crystal & symmetry & method & remark & net moment [μB per formula unit] \\
\hline
tetragonal ScCr2Ga4 intermetallic & No. 139 & DFT-LDA & other calculations of this phase find no net moment & 0.54 \\